Calculated properties

Q: What does DFT (r2SCAN) give for Sr7Pd5Pt12 (P-43m)?
A: The cell volume V is 468.2 Å³ and the number of formula units Z is 1.

Q: What does LAK give for Hf5ZrN6 (P-6m2)?
A: The cell volume V (Z = 1) is 142.7 Å³.

Task: estimate the DFT (PBEsol) result for Au3Cd2 (I4/mmm) (remark: doubtful: it relaxed to a cell whose proportions differ from the given one's by over 8%).
Answer: cell volume V (10 atoms) 179.5 Å³

Task: estimate the DFT (r2SCAN) result for SiSe2 (P42/mnm).
Answer: cell volume V (Z = 2) 132.4 Å³

Task: estimate the r²SCAN+rVV10 result for Li2AgSb (F-43m).
Answer: cell volume V (16 atoms) 285.8 Å³

Q: What does MACE-MPA-0 (machine-learned potential) give for A15 V3Si?
A: The cell volume V (Z = 2) is 101.5 Å³.

Q: What does r²SCAN-L give for ZnSe?
A: The cell volume V is 183.3 Å³ and the number of atoms in the cell is 8.

Q: What does r²SCAN+rVV10 give for CaAuSb (P63/mmc)?
A: The cell volume V (6 atoms) is 150.7 Å³ and the volume per atom is 25.12 Å³.

Task: estimate the DFT (PBEsol) result for wurtzite GaP (P63mc).
Answer: cell volume V 80.25 Å³ and number of formula units Z 2

Q: What does DFT (PBE) give for AgO (P42/mmc)?
A: The cell volume V is 60.37 Å³, the number of atoms in the cell is 4 and the volume per atom is 15.09 Å³.

Q: What does DFT (r2SCAN) give for GaAl2As3 (Cmc21)?
A: The cell volume V (Z = 4) is 548.3 Å³.

Task: estimate the DFT (r2SCAN) result for Ag3Sn (Fm-3m).
Answer: cell volume V 304.2 Å³ and number of atoms in the cell 16

Task: estimate the DFT (r2SCAN) result for C49 TiSi2 (Cmcm).
Answer: cell volume V 169.9 Å³ and number of formula units Z 4

Q: What does DFT (PBEsol) give for CoAlGe (P4/nmm)?
A: The cell volume V is 83.12 Å³ and the number of formula units Z is 2.

Q: What does vdW-DF2 give for RuNiBi2 (P-3m1)?
A: The cell volume V (Z = 1) is 92.78 Å³.

Q: What does PET-OMAD-S (machine-learned potential) give for PdIn2Br4Cl2 (I4/mmm)?
A: The cell volume V is 476.0 Å³ and the number of formula units Z is 2.